calcium disilicide [Fm3̄m, #225] / MACE-MPA-0 (machine-learned potential) / unit-cell volume 315.8 Å³ / number of formula units Z 4 / volume per atom 26.32 Å³
CuBiS₂ [P3m1, #156] / SevenNet-l3i5 (machine-learned potential) / conventional cell volume (4 atoms) 96.48 Å³ / volume per atom 24.12 Å³
FeCo₇ [P4/mmm, #123] / DFT-PBEsol / volume of the conventional unit cell (Z = 1) 84.17 Å³
Ta₂NbCo₉ [P4/mmm, #123] / SevenNet-0 (machine-learned potential) / volume of the unit cell 145.1 Å³ / number of atoms in the cell 12 / volume per atom 12.09 Å³
bcc chromium / DFT-r2SCAN / cell volume 22.39 Å³ / number of atoms in the cell 2
LiCoPd₂ [P6̄m2, #187] / DFT-r2SCAN / cell volume V (Z = 1) 54.68 Å³ / volume per atom 13.67 Å³
Mg2NiPd [Fm-3m] / optPBE-vdW / unit cell volume (16 atoms) 244.2 Å³
Ga₅NAs₃Sb [R3m, #160] / PET-OMat-S (machine-learned potential) / unit-cell volume (hexagonal axes, 30 atoms) 674.9 Å³
Nb3Au [Pm-3n] / DFT-PBEsol / conventional cell volume (Z = 2) 138.2 Å³ / volume per atom 17.28 Å³
ScAgCd₂ [Fm3̄m, #225] / DFT-r2SCAN / unit cell volume 314.5 Å³ / number of atoms in the cell 16
CuMg₂AlS₄ [I4̄, #82] / DFT-r2SCAN / unit cell volume (Z = 2) 327.0 Å³
Pb₄MnSe₂Te₃ [I4mm, #107] / MACE-MPA-0 (machine-learned potential) (remark: not the ground state) / volume of the conventional unit cell (Z = 2) 628.7 Å³
Sc₂Ir₃In₂ [R3m, #160] / DFT-r2SCAN / volume of the conventional unit cell (hexagonal axes) 388.3 Å³ / number of formula units Z 3
Cr₃OsO₆F₂ [P2, #3] / r²SCAN+rVV10 / unit cell volume (Z = 1) 121.3 Å³
cesium lead iodide [P4/mbm, #127] / DFT-PBE / conventional cell volume 507.9 Å³ / number of formula units Z 2
Ag₂TcBr₆ [R3̄, #148] / optB88-vdW / unit cell volume (hexagonal axes, 27 atoms) 720.6 Å³
boron subphosphide [R3̄m, #166] / DFT-HSE06 / cell volume V (hexagonal axes, 42 atoms) 363.7 Å³
KNaSnF6 [P312] / SevenNet-0 (machine-learned potential) / cell volume V (9 atoms) 164.0 Å³ / volume per atom 18.23 Å³
TaTi₂ReS₈ [P2/m, #10] / rev-vdW-DF2 / conventional cell volume (12 atoms) 226.5 Å³
N₂S₃O [Cc, #9] / r²SCAN+D4 / unit cell volume (24 atoms) 442.6 Å³ / volume per atom 18.44 Å³
Cu₂Ga₂Te₃S [C2, #5] / DFT-HSE06 / cell volume V 403.6 Å³ / number of formula units Z 2
Ti3S5Te [P31m] / rev-vdW-DF2 / volume of the conventional unit cell 183.3 Å³ / number of formula units Z 1
SrCa₃Pd [P4/mmm, #123] / DFT-PBEsol / volume of the conventional unit cell 187.0 Å³ / number of formula units Z 1
EuPtSn [Pnma, #62] / PBE+U / cell volume 292.8 Å³ / number of formula units Z 4 / volume per atom 24.40 Å³